crystal  space group  system  theory  remark  result  measured
Ag2HfIn  #225  -  DFT-PBEsol  -  elastic constant C44 69.71 GPa; Poisson's ratio (Hill average) 0.390  -
hcp Y  P63/mmc  -  MEAM (force field)  -  elastic constant C44 21.73 GPa; Poisson's ratio (Hill average) 0.281; longitudinal speed of sound in a polycrystal 4.125 km/s; transverse speed of sound in a polycrystal 2.278 km/s; elastic Debye temperature 235.2 K  C44 = 24.31 GPa (hcp, single crystal, 300 K), Poisson's ratio = 0.258 (hcp), longitudinal speed of sound = 4280 m/s, or 4.28 km/s (α), transverse speed of sound = 2420 m/s (α), Debye temperature = 245 K (hcp, from elastic constants)
Cu2GeLi  #225  -  DFT-PBEsol  -  elastic constant C44 90.09 GPa; Poisson's ratio (Hill average) 0.308  -
B2 LiMg  Pm-3m  -  DFT-PBEsol  -  elastic constant C44 29.41 GPa; Poisson's ratio (Hill average) 0.231; longitudinal speed of sound in a polycrystal 6.168 km/s; transverse speed of sound in a polycrystal 3.649 km/s; elastic Debye temperature 444.5 K  -
Au4Sc  #87  -  PET-OMAD-S (machine-learned potential)  -  elastic constant C44 66.87 GPa; Poisson's ratio (Hill average) 0.353; longitudinal speed of sound in a polycrystal 3.553 km/s; transverse speed of sound in a polycrystal 1.693 km/s; elastic Debye temperature 219.7 K  -
ordered In0.25Ga0.75As  #115  -  PET-OMAD-S (machine-learned potential)  -  elastic constant C44 41.74 GPa; Poisson's ratio (Hill average) 0.276; Vickers hardness (empirical estimate) 4.800 GPa; longitudinal speed of sound in a polycrystal 4.370 km/s; transverse speed of sound in a polycrystal 2.430 km/s; elastic Debye temperature 279.1 K  -
α-tantalum hemicarbide  #164  -  PET-OMAD-S (machine-learned potential)  -  elastic constant C44 91.03 GPa; Poisson's ratio (Hill average) 0.296; longitudinal speed of sound in a polycrystal 4.987 km/s; transverse speed of sound in a polycrystal 2.687 km/s; elastic Debye temperature 374.2 K  -
B1 magnesia  -  under an applied pressure of 4.5 GPa  DFT-PBEsol  -  elastic constant C44 148.6 GPa; Poisson's ratio (Hill average) 0.194; longitudinal speed of sound in a polycrystal 9.850 km/s; transverse speed of sound in a polycrystal 6.070 km/s; elastic Debye temperature 954.3 K  MgO (Fm-3m) at ambient pressure: Debye temperature = 945 K (300 K, from elastic constants); MgO (periclase, Fm-3m) at ambient pressure: transverse speed of sound = 6.01 km/s; MgO (rock salt, Fm-3m) at ambient pressure: Poisson's ratio = 0.18 (293 K), longitudinal speed of sound = 9.7 km/s (polycrystal); MgO (rock-salt, Fm-3m) at ambient pressure: C44 = 154.6 GPa (single crystal, 293 K)
rocksalt magnesium selenide  -  -  DFT-PBEsol  -  elastic constant C44 43.14 GPa; Poisson's ratio (Hill average) 0.223; longitudinal speed of sound in a polycrystal 5.427 km/s; transverse speed of sound in a polycrystal 3.241 km/s; elastic Debye temperature 392.0 K  -
Se2Sn3Te  #164  -  DFT (LDA)  -  elastic constant C44 53.38 GPa; Poisson's ratio (Hill average) 0.267; longitudinal speed of sound in a polycrystal 3.874 km/s; transverse speed of sound in a polycrystal 2.185 km/s; elastic Debye temperature 241.1 K  -
gamma-TiAl  P4/mmm  at 2 GPa  PET-OMAD-S (machine-learned potential)  -  elastic constant C44 115.6 GPa; Poisson's ratio (Hill average) 0.264; longitudinal speed of sound in a polycrystal 7.110 km/s; transverse speed of sound in a polycrystal 4.025 km/s; elastic Debye temperature 534.6 K  TiAl (γ, P4/mmm) at ambient pressure: Poisson's ratio = 0.238
As2BIn2P  #119  -  DFT-PBEsol  -  elastic constant C44 45.71 GPa; Poisson's ratio (Hill average) 0.301; Vickers hardness (empirical estimate) 5.176 GPa; longitudinal speed of sound in a polycrystal 4.756 km/s; transverse speed of sound in a polycrystal 2.535 km/s; elastic Debye temperature 301.6 K  -
calcium tungsten oxide  #141  -  PET-OMAD-S (machine-learned potential)  -  elastic constant C44 20.48 GPa; Poisson's ratio (Hill average) 0.342; longitudinal speed of sound in a polycrystal 4.600 km/s; transverse speed of sound in a polycrystal 2.255 km/s; elastic Debye temperature 306.2 K  CaWO4 (I41/a): Poisson's ratio = 0.29; CaWO4 (tetragonal, I41/a): longitudinal speed of sound = 4.697 km/s (293 K, Hill average of single-crystal elastic constants), transverse speed of sound = 2.466 km/s (293 K, Hill average of measured adiabatic single-crystal elastic constants), Debye temperature = 349.1 K (293 K, from elastic constants, Hill average of measured adiabatic single-crystal elastic constants)
chernovite (yttrium arsenate)  -  -  DFT-PBEsol  -  elastic constant C44 62.07 GPa; highest zone-centre vibration of the computed cell 863.0 cm⁻¹; Poisson's ratio (Hill average) 0.318; longitudinal speed of sound in a polycrystal 6.636 km/s; transverse speed of sound in a polycrystal 3.429 km/s; elastic Debye temperature 484.9 K  -
rocksalt niobium(IV) carbide  #225  -  DFT-PBE  -  elastic constant C44 167.6 GPa; Poisson's ratio (Hill average) 0.224; longitudinal speed of sound in a polycrystal 8.620 km/s; transverse speed of sound in a polycrystal 5.139 km/s; elastic Debye temperature 756.4 K  C44 = 150 GPa (rock salt, single crystal), Poisson's ratio = 0.22 (cubic, 293 K), Debye temperature = 761 K (NaCl type, calorimetric)
body-centered tetragonal indium  -  under an applied pressure of 4 GPa  PET-OMAD-S (machine-learned potential)  doubtful: it relaxed to a cell whose proportions differ from the given one's by over 8%  elastic constant C44 18.40 GPa; Poisson's ratio (Hill average) 0.433; longitudinal speed of sound in a polycrystal 2.970 km/s; transverse speed of sound in a polycrystal 1.024 km/s; elastic Debye temperature 120.8 K  In (I4/mmm) at ambient pressure: C44 = 6.55 GPa (single crystal, 293 K), Poisson's ratio = 0.441 (polycrystal, 298 K), longitudinal speed of sound = 2.46 km/s (298 K), transverse speed of sound = 0.74 km/s (293 K); In (tetragonal, I4/mmm) at ambient pressure: Debye temperature = 109 K